DFT results

r²SCAN run on Na2Ra (space group Fd-3m) (remark: the magnetic order is undecided) finished: net moment per formula unit = 0.00 μB
r²SCAN+rVV10 run on CdSnI4 (space group P-3m1) finished: net moment per formula unit = 0.00 μB
r²SCAN+rVV10 run on HgZn3BeSe5 (space group P1) finished: net moment per formula unit = 0.00 μB
r²SCAN run on antiperovskite Mn3ZnN (space group Pm-3m) finished: net moment per formula unit = 0.00 μB
r²SCAN+rVV10 run on Cs2BeGeSe4 (space group Fddd) finished: net moment per formula unit = 0.00 μB
r²SCAN run on CuFe2Rh3S8 (space group R3m) finished: net moment per formula unit = 0.00 μB
r²SCAN+U run on cubic CoO (space group Fm-3m) finished: net moment per formula unit = 0.00 μB
r²SCAN run on V2ReOs2Al (space group P-3m1) finished: net moment per formula unit = 0.00 μB
r²SCAN run on HfTiGa2 (space group P4/mmm) finished: net moment per formula unit = 0.00 μB
HSE06 run on Cu3Au-type MnNi3 finished: net moment per formula unit = 5.76 μB
r²SCAN run on Gd3MgH8 (space group Pm-3m) finished: net moment per formula unit = 22.37 μB
r²SCAN+rVV10 run on Be3As2 (space group I-42d) finished: net moment per formula unit = 0.00 μB